TiNbCo4 in F-43m, cubic | MACE-MPA-0 (machine-learned potential) | cell volume: 303.9 Å³ | number of formula units Z: 4
Ce2HfGeN5 in Cmc2_1, orthorhombic | r2SCAN | cell volume (36 atoms): 469.8 Å³
Si2CGe in P6_3mc, hexagonal | PET-OMat-S (machine-learned potential) | cell volume (8 atoms): 122.7 Å³
ScPtNiSn in F-43m, cubic | PET-OMat-S (machine-learned potential) | cell volume: 268.7 Å³ | number of formula units Z: 4
alpha-calcium | r2SCAN+D4 | cell volume (4 atoms): 171.4 Å³
WIr3O8 in R-3, rhombohedral | r2SCAN | cell volume (hexagonal axes): 355.0 Å³ | number of formula units Z: 3 | volume per atom: 9.860 Å³
Ta4WC5 in I4/m, tetragonal | PET-OMAD-S (machine-learned potential) | cell volume: 216.1 Å³ | number of formula units Z: 2
YCuF4 in I41/a | r2SCAN | cell volume (24 atoms): 315.4 Å³
Ni2Mn3GaO8 in P2/c | PBE+U | cell volume: 309.4 Å³ | number of formula units Z: 2
stibnite-type bismuth sulfide | rev-vdW-DF2 | cell volume (20 atoms): 501.2 Å³ | volume per atom: 25.06 Å³
KCdCl2Br in P4/mmm, tetragonal | PET-OMAD-S+D3(BJ) (machine-learned potential) | cell volume: 140.0 Å³ | number of atoms in the cell: 5
Ti3C2 in P-3m1, trigonal | PBEsol | cell volume (5 atoms): 58.85 Å³ | volume per atom: 11.77 Å³
Fe3NiSbAs7 in Pm | PBE | cell volume (Z = 1): 194.9 Å³
Li4CuBr5 in R3m, rhombohedral | r2SCAN+D4 | cell volume (hexagonal axes, 30 atoms): 721.5 Å³
CsCl2 in C2/m, monoclinic | r2SCAN | cell volume: 473.5 Å³ | number of formula units Z: 4
SrCdGeSe4 in Ama2, orthorhombic | r2SCAN+rVV10 | cell volume: 773.6 Å³ | number of atoms in the cell: 28
Mg6AlO8 in Fm-3m, cubic | r2SCAN+rVV10 | cell volume (60 atoms): 575.4 Å³
Hf5ZnSb3 in P6_3/mcm, hexagonal | r2SCAN | cell volume: 364.5 Å³ | number of formula units Z: 2
NaNbB2O6 in P2_1, monoclinic | r2SCAN | cell volume (20 atoms): 252.4 Å³
C20H14F4O4 in P-1, triclinic | r2SCAN+rVV10 | cell volume (42 atoms): 398.6 Å³ | volume per atom: 9.490 Å³
Rh2CuAl3 in P4/mmm, tetragonal | r2SCAN | cell volume: 78.72 Å³ | number of atoms in the cell: 6
rocksalt tin selenide | PBEsol | cell volume (Z = 4): 209.5 Å³ | volume per atom: 26.18 Å³
LiLuTl2 in F-43m, cubic | r2SCAN | cell volume: 389.6 Å³ | number of atoms in the cell: 16
HfTiZrSe4Te2 in Cm | rev-vdW-DF2 | cell volume (18 atoms): 473.5 Å³
Cu2HgGeSeS3 in Pmn2_1, orthorhombic | r2SCAN | cell volume (16 atoms): 330.7 Å³
ScSb2 in P4/nmm, tetragonal | HSE06 | cell volume: 147.3 Å³ | number of atoms in the cell: 6
Ti2TaNi3Ge3 in Amm2, orthorhombic | PET-OMat-S (machine-learned potential) | cell volume: 254.2 Å³ | number of formula units Z: 2
Cs2InBr5 in P4/mmm, tetragonal | PBEsol+D3(BJ) | cell volume (8 atoms): 296.2 Å³
CsRbPdH2 in R3m, rhombohedral | N12 | cell volume (hexagonal axes): 466.5 Å³ | number of formula units Z: 3
Ge2HfTiO6 in I4mm, tetragonal | SevenNet-0 (machine-learned potential) | cell volume: 265.4 Å³ | number of formula units Z: 2 | volume per atom: 13.27 Å³
Ba2Ca2BiSbS in I4mm, tetragonal | r2SCAN+rVV10 | cell volume: 496.2 Å³ | number of formula units Z: 2
Pd2AuGa in P42/mmc | PET-OMat-S (machine-learned potential) | cell volume: 254.1 Å³ | number of atoms in the cell: 16 | volume per atom: 15.88 Å³